[r²SCAN+rVV10] Br4CaSn in Pmc21: total magnetic moment = 0.00 μB per formula unit
[PBE] N2Po2U3 in I4/mmm: total magnetic moment = 7.96 μB per formula unit
[r²SCAN+rVV10] MnFe3 in Pm-3m: net magnetisation = 12.10 μB per formula unit
[r²SCAN] GaNi2Y6 in Immm: magnetic moment = 0.00 μB per formula unit
[HSE06+D3] wurtz-kesterite Cu2GeO4Zn: net moment = 0.00 μB/formula unit
[r²SCAN] LiTi2N3 in P-3m1: magnetic moment per formula unit = 0.00 μB
[HSE06] CaFe2Si2 in Fmmm (remark: another spin order may be lower): magnetic moment = 5.61 μB per formula unit
[r²SCAN] Co2NbZn in I4/mmm: magnetic moment = 0.00 μB/formula unit